Simulation summary

HSEsol+SOC run on monoclinic Mg2AsP3 in No. 5 finished: calculated smallest direct gap = 1.762 eV, hole mass (harmonic mean over directions) = 0.337 m_e
PBEsol+SOC run on tetragonal Rb2AuH5 in No. 107 finished: calculated smallest direct gap = 1.678 eV
PBE0 run on triclinic In2AlGa3Sb6 in No. 1 finished: calculated smallest direct gap = 1.312 eV
HSE06 run on KAs2 in C2/m, (010) surface, 10.9 Å film finished: calculated smallest direct gap = 0.654 eV
PBEsol run on chalcopyrite AgGaS2 in No. 122, biaxial ε_∥ = -0.8%, (100) plane finished: calculated smallest direct gap = 0.975 eV; vs measured: unstrained AgGaS2 (chalcopyrite, I-42d): band gap 2.55 eV
DD-r2SCANH run on BaMg2Si2O7 in C2/c, +1% uniaxial strain along [100] finished: calculated smallest direct gap = 8.672 eV
PBEsol run on rhombohedral YZn2SbO6 in No. 146 finished: calculated smallest direct gap = 2.369 eV
HISS run on monoclinic Sb6S2Se2Te5 in No. 12 finished: calculated smallest direct gap = 0.788 eV
r2SCAN+D3(BJ) run on monoclinic BaSrHf3Se8 in No. 8 finished: calculated smallest direct gap = 1.633 eV
r2SCAN0 run on cubic SrCaIn4O8 in No. 216, using the SrCaSc4O8 cell parameters finished: calculated smallest direct gap = 4.870 eV
HSE06 run on zinc-blende GaN, P = 6 GPa finished: calculated smallest direct gap = 3.215 eV; vs measured: GaN (zincblende, F-43m) at ambient pressure: band gap 3.3 eV (0 K, direct)
PBE0-1/3 run on orthorhombic KNa2CaH5 in No. 71 finished: calculated smallest direct gap = 5.593 eV